- ZrSnO3 (space group #148): r2SCAN bulk modulus 30 GPa
- In2HfS3 (space group #11): r2SCAN bulk modulus 19 GPa
- ScS (space group #187): r2SCAN bulk modulus 102 GPa
- Zr3Co2Pd (space group #123): r2SCAN bulk modulus 137 GPa